Computed values

cuspidine-type La4Ga2O9, holes by hybrid DFT (HSE06) (remark: The holes are so heavy that they may hop rather than move in bands, which the calculation assumes) -> highest power factor normalised by the relaxation time at room temperature 4.5 ×10¹⁰ W/(m K² s), highest power factor normalised by the relaxation time at 600 K 5.5 ×10¹⁰ W/(m K² s), highest power factor normalised by the relaxation time at 900 K 5.5 ×10¹⁰ W/(m K² s)
BaAgSeF (space group P4/nmm), holes by HSE06+SOC -> highest power factor normalised by the relaxation time at room temperature 5.6 ×10¹⁰ W/(m K² s), highest power factor normalised by the relaxation time at 600 K 16 ×10¹⁰ W/(m K² s), highest power factor normalised by the relaxation time at 900 K 27 ×10¹⁰ W/(m K² s)
Ca(OH)2 (hydrated lime) (space group C2/c), holes by r2SCAN+SOC -> highest power factor normalised by the relaxation time at room temperature 11 ×10¹⁰ W/(m K² s), highest power factor normalised by the relaxation time at 600 K 19 ×10¹⁰ W/(m K² s), highest power factor normalised by the relaxation time at 900 K 21 ×10¹⁰ W/(m K² s)
MgBeSe2 (space group I-42d), electron transport by r2SCAN+SOC -> highest power factor normalised by the relaxation time at room temperature 6.4 ×10¹⁰ W/(m K² s), highest power factor normalised by the relaxation time at 600 K 21 ×10¹⁰ W/(m K² s), highest power factor normalised by the relaxation time at 900 K 40 ×10¹⁰ W/(m K² s)